First-principles data

Within GGA-PBEsol, Mg2 S1 Te4 Zn3 [R3m] is found to have a lowest optical phonon at the zone centre (negative if imaginary) of 22.24 cm⁻¹. Al6 As1 P2 Sb3 [P3m1] (-3% biaxial strain in the (11-20) plane) was studied in r²SCAN, where its lowest optical phonon at the zone centre (negative if imaginary) equals 34.53 cm⁻¹. Within GGA-PBEsol, Ag3 Ba1 Ga1 [I4mm] is found to have a lowest optical phonon at the zone centre (negative if imaginary) of 18.73 cm⁻¹. Within GGA-PBEsol, Ga2 P1 Sb1 [Cm] is found to have a lowest optical phonon at the zone centre (negative if imaginary) of 44.73 cm⁻¹. Within GGA-PBEsol, As2 La1 Pt2 [I4/mmm] is found to have a lowest optical phonon at the zone centre (negative if imaginary) of 77.21 cm⁻¹, a resistivity from phonons at 300 K (in the basal plane) of 21.76 μΩ cm, a resistivity from phonons at 300 K (along c) of 59.16 μΩ cm, an electron-phonon coupling constant λ of 0.701 and an electrons' mean free path at 300 K of 5.066 nm. Within GGA-PBEsol, cobalt disilicide [I4/mcm] (at 6 GPa) is found to have a lowest optical phonon at the zone centre (negative if imaginary) of 180.4 cm⁻¹. Within Tersoff (force field), Ge1 Si1 [Amm2] (+3% shear strain between [100] and [001]) is found to have a lowest optical phonon at the zone centre (negative if imaginary) of 123.6 cm⁻¹. Sr3SeO6 [R-3] was studied in r²SCAN, where its lowest optical phonon at the zone centre (negative if imaginary) equals 86.88 cm⁻¹. Cr3 Ga2 Mn1 [P4mm] was studied in vdW-DF2, where its lowest optical phonon at the zone centre (negative if imaginary) equals 119.0 cm⁻¹. Within r²SCAN, ZnVF6 [P312] (on the lattice of ZnNbF6) is found to have a lowest optical phonon at the zone centre (negative if imaginary) of -967.9 cm⁻¹. Within PET-OMAD-S (machine-learned potential), Ag1 Ba1 Zn2 [R-3m] is found to have a lowest optical phonon at the zone centre (negative if imaginary) of 49.45 cm⁻¹. Ag8 Ca2 Hg1 Zn1 [P-6m2] was studied in HSE, where its lowest optical phonon at the zone centre (negative if imaginary) equals 36.49 cm⁻¹. Within PET-MAD-S 1.6 (machine-learned potential), H2 S1 Sr2 [I4/mmm] is found to have a lowest optical phonon at the zone centre (negative if imaginary) of 100.5 cm⁻¹. Within HSE06+D3(BJ), CH5NO2 [Pc] (at 3 GPa) is found to have a lowest optical phonon at the zone centre (negative if imaginary) of 56.69 cm⁻¹. tetragonal Mn3Ga (+1% uniaxial strain along [001]) was studied in GGA-PBEsol, where its lowest optical phonon at the zone centre (negative if imaginary) equals 163.8 cm⁻¹. Cu2 Ge1 O3 [Imm2] was studied in GGA-PBEsol, where its lowest optical phonon at the zone centre (negative if imaginary) equals -82.43 cm⁻¹. Within optB88-vdW, WTiS2Se2 [P-6m2] (on the lattice of WNbS2Se2) is found to have a lowest optical phonon at the zone centre (negative if imaginary) of 19.47 cm⁻¹. Within GGA-PBEsol, C1 Ge3 Sn6 [R3m] (at 1.5 GPa) is found to have a lowest optical phonon at the zone centre (negative if imaginary) of 23.65 cm⁻¹. Within GGA-PBEsol, Ni1 O6 Zn5 [C2/m] (+4.5% shear strain between [100] and [010]) is found to have a lowest optical phonon at the zone centre (negative if imaginary) of 129.2 cm⁻¹. Cu2 Ga1 In1 Te4 [I-42m] (+0.5% biaxial strain in the (001) plane) was studied in PET-MAD-S 1.6 (machine-learned potential), where its lowest optical phonon at the zone centre (negative if imaginary) equals 52.68 cm⁻¹. stannite Cu2MnSnSe4 [I-42m] (-1% biaxial strain in the (001) plane) was studied in CHGNet 0.3.0 (machine-learned potential), where its lowest optical phonon at the zone centre (negative if imaginary) equals 29.83 cm⁻¹. Within r2SCAN+D3(BJ), AlSnSe3 [P-31m] (on the lattice of InSnSe3) is found to have a lowest optical phonon at the zone centre (negative if imaginary) of 48.36 cm⁻¹. In2SiO5 [Cmcm] was studied in PET-OMAD-S (machine-learned potential), where its lowest optical phonon at the zone centre (negative if imaginary) equals -184.3 cm⁻¹. Within HSE, As2 La1 Ti1 [R-3m] is found to have a lowest optical phonon at the zone centre (negative if imaginary) of 126.8 cm⁻¹.